Computed values

Q: What does r2SCAN give for tetragonal YCr₂Si₂ (space group I4/mmm, no. 139)?
A: The unit cell volume (10 atoms) is 169.6 Å³.

Task: estimate the r2SCAN result for hexagonal CaGaGe (space group P6₃/mmc, no. 194).
Answer: unit cell volume 265.7 Å³, number of formula units Z 4 and volume per atom 22.14 Å³

Q: What does TM give for Ga3AlP2N2 (space group Pm)?
A: The unit cell volume is 121.5 Å³ and the number of atoms in the cell is 8.

Task: estimate the r²SCAN+rVV10 result for NaAuTe (space group Cmcm).
Answer: unit cell volume (Z = 4) 337.6 Å³

Q: What does PBE give for rutile-type cobalt difluoride?
A: The unit cell volume (6 atoms) is 71.77 Å³.

Task: estimate the AM05 result for CsCl-type TiRu.
Answer: unit cell volume (Z = 1) 28.14 Å³ and volume per atom 14.07 Å³

Q: What does r²SCAN+rVV10 give for tetragonal Ca₂TeSe (space group P4/mmm, no. 123)?
A: The unit cell volume is 107.6 Å³ and the number of formula units Z is 1.

Task: estimate the r²SCAN+rVV10 result for alpha-tin(II) selenide.
Answer: unit cell volume (8 atoms) 219.0 Å³

Task: estimate the r2SCAN result for orthorhombic SiSn (space group Pmma, no. 51).
Answer: unit cell volume (4 atoms) 107.8 Å³

Q: What does HSE06 give for hexagonal RbAgTe (space group P6₃/mmc, no. 194)?
A: The unit cell volume (Z = 2) is 211.1 Å³.

Q: What does r2SCAN give for TaNi2In (space group Fm-3m)?
A: The unit cell volume is 229.8 Å³, the number of atoms in the cell is 16 and the volume per atom is 14.36 Å³.

Q: What does r2SCAN give for orthorhombic CaAuAl (space group Pnma, no. 62)?
A: The unit cell volume (Z = 4) is 255.2 Å³.